Simulation summary

## Li2Ca2Se3 (space group R-3m), temperature: 300, bands: hse06, carriers: holes, doping: 19
AMSET (r2SCAN's bands fitted to HSE06's, with spin-orbit coupling) results
μ_h (AMSET, 300 K): 21 cm² V⁻¹ s⁻¹
AMSET-calculated p-type mobility at room temperature along the axis with the second-highest mobility: 24 cm² V⁻¹ s⁻¹
relative contribution of polar optical phonons to hole scattering in the pure crystal at room temperature: 96 %
intrinsic hole–polar-phonon scattering rate at room temperature: 110.1 per ps
μ_h (p = 10¹⁹ cm⁻³, 300 K, AMSET): 32 cm² V⁻¹ s⁻¹
AMSET electrical conductivity at room temperature for a hole concentration of 10¹⁹ cm⁻³: 52 S/cm

## Ga2GeI2 (space group I-4m2), temperature: 300, bands: hse06, carriers: holes, doping: 19
AMSET (r2SCAN's bands fitted to HSE06's, with spin-orbit coupling) results
μ_h (AMSET, 300 K): 23 cm² V⁻¹ s⁻¹
AMSET-calculated p-type mobility at room temperature along the axis with the second-highest mobility: 29 cm² V⁻¹ s⁻¹
relative contribution of polar optical phonons to hole scattering in the pure crystal at room temperature: 94 %
intrinsic hole–polar-phonon scattering rate at room temperature: 84.4 per ps
μ_h (p = 10¹⁹ cm⁻³, 300 K, AMSET): 32 cm² V⁻¹ s⁻¹
AMSET electrical conductivity at room temperature for a hole concentration of 10¹⁹ cm⁻³: 51 S/cm

## Li5Al3Si2P2 (space group P-4m2), temperature: 300, carriers: holes, doping: 19
AMSET in r2SCAN results
μ_h (AMSET, 300 K): 205 cm² V⁻¹ s⁻¹
Seebeck coefficient calculated with AMSET at room temperature and a hole concentration of 10¹⁹ cm⁻³: 288 μV K⁻¹

## In2GeSiO6 (space group P312), temperature: 300, carriers: holes, doping: 19
AMSET in r2SCAN with spin-orbit coupling results
μ_h (AMSET, 300 K): 46 cm² V⁻¹ s⁻¹
Seebeck coefficient calculated with AMSET at room temperature and a hole concentration of 10¹⁹ cm⁻³: 283 μV K⁻¹
AMSET power factor S²σ at optimal hole doping at room temperature: 10.3 μW/(cm K²)

## CuBe2BS4 (space group Pc), temperature: 300, carriers: holes, doping: 19
AMSET in r2SCAN with spin-orbit coupling results
μ_h (AMSET, 300 K): 149 cm² V⁻¹ s⁻¹
Seebeck coefficient calculated with AMSET at room temperature and a hole concentration of 10¹⁹ cm⁻³: 317 μV K⁻¹